crystal; space group; case; experimental value; functional; remark; result
1T-hafnium diselenide; P-3m1; substitutional aluminum on the hafnium site, in the growth that favours it most; -; r2SCAN+rVV10 with HSE06 band edges; -; "formation energy at the VBM for charge state 0 1.00 eV; formation energy at the VBM for charge state -1 1.02 eV"
O1-NiO2; P-3m1; electrons; -; HSE06 + spin-orbit coupling; -; "S at carrier concentration 1e+18 cm⁻³ and T = 600 K -727 μV/K; S at carrier concentration 1e+19 cm⁻³ and T = 600 K -528 μV/K; S at carrier concentration 1e+20 cm⁻³ and T = 600 K -333 μV/K; S at carrier concentration 1e+21 cm⁻³ and T = 600 K -156 μV/K"
2H-zinc sulphide; -; +2.25% shear strain between [1-100] and [0001]; -; PET-OMat-S+D3(BJ) (machine-learned potential); -; "energy relative to the unstrained structure 0.864 meV per atom; shear stress 0.632 GPa"
LaSnGe; Cmcm; -; -; DFT (r2SCAN); -; "elastic stiffness constant C11 118 GPa; elastic stiffness constant C12 49.5 GPa; elastic stiffness constant C13 43.1 GPa; elastic stiffness constant C22 83.1 GPa; elastic stiffness constant C23 38.5 GPa; elastic stiffness constant C33 118 GPa"
rhombohedral BTe; R-3m; conduction electrons; -; HSE06 + spin-orbit coupling; -; "S at carrier concentration 1e+18 cm⁻³ and T = 600 K -686 μV/K; S at carrier concentration 1e+19 cm⁻³ and T = 600 K -488 μV/K; S at carrier concentration 1e+20 cm⁻³ and T = 600 K -298 μV/K; S at carrier concentration 1e+21 cm⁻³ and T = 600 K -125 μV/K"
cubic aluminum phosphide; -; +1% biaxial strain in the (110) plane; unstrained AlP (cubic, F-43m): density = 2.4 g/cm³ (300 K); DFT (r2SCAN); -; "volumetric mass density 2.316 g/cm³; avg. NN distance r_NN 2.375 Å; shortest Al–neighbor distance in the first coordination shell 2.375 Å; d_max from Al to its first coordination shell 2.386 Å; relative change in the (110) interplanar spacing -0.575 %"
rhombohedral Y3O3N; R-3m; wavelength: 266, thickness: 1000, diameter: 30, bias: 2, gap: HSE06, bands: semilocal; -; AMSET (on r2SCAN's bands); -; "electron mobility (μ_e) in the PD 73.9 cm²/(V s); hole mobility in the photodiode 21.0 cm²/(V s)"
orthorhombic WMn2B4; Immm; (011)-oriented surface, B termination above B and Mn; -; DFT (r2SCAN); -; electron work function 4.86 eV
orthorhombic Cs3Ca2Br3Cl4; Immm; -; -; r2SCAN+rVV10; -; E(VB) − E(VB−1) 0.07 eV
amorphous 30.6Al2O3–53.1SiO2–10.9MgO–5.4Sc2O3 (mol%); -; -; -; DFT (r2SCAN); a learned potential made the glass; calculated energy gap including band tails 4.524 eV
SrGaP; Pnma; -; -; DFT (r2SCAN); -; "elastic stiffness constant C11 87.3 GPa; elastic stiffness constant C12 24.9 GPa; elastic stiffness constant C13 31.3 GPa; elastic stiffness constant C22 97.8 GPa; elastic stiffness constant C23 33.6 GPa; elastic stiffness constant C33 93.5 GPa"
hexagonal CaMgRh; P-62m; -; -; DFT (r2SCAN); -; "spectral reflectance R(λ) at 450 nm 58 %; spectral reflectance R(λ) at 550 nm 55 %; spectral reflectance R(λ) at 633 nm 60 %; spectral reflectance R(λ) at 650 nm 62 %"
YAB (YAl3(BO3)4); R32; -; -; PBE+D3; -; ΔH_f -2.87 eV per atom
RbLiCoO3; Cmcm; -; -; r2SCAN+U; -; "electron occupation of the 4p subshell per rubidium atom 5.9; centre of gravity of the occupied Rb 4p states with respect to the top of the valence band -9.17 eV; electron occupation of the 3d subshell per cobalt atom 6.9; centre of gravity of the occupied Co 3d states with respect to the top of the valence band -4.00 eV; electron occupation of the 2p subshell per oxygen atom 5.1; centre of gravity of the occupied O 2p states with respect to the top of the valence band -2.36 eV"
tetragonal CaMg2Zn3; P4/mmm; -; -; MACE-MPA-0 (machine-learned potential); -; frequency of the lowest Γ-point optical mode (negative values denote imaginary frequencies) 77.48 cm⁻¹
rhombohedral CsRbSn2O3; R-3m; at 4.5 GPa; -; DFT (r2SCAN); -; calculated lowest direct band-gap energy E_dir 0.990 eV